compound	symmetry	functional	result
L12 Ni₃Cu	-	r2SCAN, quasi-harmonic to first order, at constant pressure, with the electrons' part, if any	r2SCAN-calculated heat capacity Cp at 300 K 96.8 J/(mol K)
AgSiP	R3m	DFT-r2SCAN	50 K vibrational entropy 19.2 J/(mol K); 100 K vibrational entropy 39.0 J/(mol K); 200 K vibrational entropy 70.5 J/(mol K); 298 K vibrational entropy 94.5 J/(mol K); 600 K vibrational entropy 142.5 J/(mol K); 1000 K vibrational entropy 179.7 J/(mol K)